formula & space group & functional & result \\
\hline
La$_3$PuO$_8$ & Cmcm & r2SCAN+U & distance to the convex hull 31 meV atom⁻¹; crystal density 7.36 g/cm³ \\
PbAl2I2Br6 & C2/m & r2SCAN+rVV10 & distance to the convex hull 30 meV atom⁻¹; E$_{coh}$ per atom 3.11 eV atom⁻¹; crystal density 4.18 g/cm³; heat of formation with spin-orbit effects included -1.043 eV atom⁻¹ \\
C$_{14}$H$_{14}$O$_7$Zn & P2$_1$ & r2SCAN+rVV10 & distance to the convex hull 150 meV atom⁻¹; E$_{coh}$ per atom 5.00 eV atom⁻¹; crystal density 1.81 g/cm³ \\
Sn$_2$SiSe$_4$ & P2$_1$/c & r2SCAN+rVV10 & distance to the convex hull 4 meV atom⁻¹; E$_{coh}$ per atom 3.71 eV atom⁻¹; crystal density 4.89 g/cm³; heat of formation with spin-orbit effects included -0.478 eV atom⁻¹ \\
Na$_3$MnTi$_2$S$_6$ & P-1 & DFT-r2SCAN & distance to the convex hull 0.0 meV atom⁻¹; E$_{coh}$ per atom 4.27 eV atom⁻¹; crystal density 3.05 g/cm³ \\
RaSr$_2$MgSi$_2$O$_8$ & P-3m1 & DFT-r2SCAN & distance to the convex hull 0.0 meV atom⁻¹; E$_{coh}$ per atom 6.01 eV atom⁻¹; crystal density 5.41 g/cm³; heat of formation with spin-orbit effects included -3.241 eV atom⁻¹ \\
CsAgCdBr$_4$ & P2$_1$/m & r2SCAN+rVV10 & distance to the convex hull 59 meV atom⁻¹; E$_{coh}$ per atom 2.74 eV atom⁻¹; crystal density 4.81 g/cm³ \\
Ba$_2$HBr$_2$F & P-4m2 & r2SCAN+rVV10 & distance to the convex hull 0.0 meV atom⁻¹; E$_{coh}$ per atom 4.36 eV atom⁻¹; crystal density 5.06 g/cm³ \\